Calculated properties

[r2SCAN+SOC] CmCl₃(0001) (P6₃/m, no. 176), 4.1 Å slab: magnetization M = 1.71 Bohr magnetons per atom
[r2SCAN] Ca₂ZnGa₂ (C2/m, no. 12): spectral width of the indefinite-permittivity range = 0.00 eV, avg. Im ε_inter for λ from 800 to 2500 nm = 27
[r2SCAN] YAg₃Pd₄O₁₂ (Im-3, no. 204): d_NN(Pd–O) = 2.04 Å, d_NN(Ag–O) = 2.08 Å, d_NN(Y–O) = 2.58 Å
[LDA (VWN)] TaWSe3S (Pm): theoretical VBM–CBM gap = 0.00 eV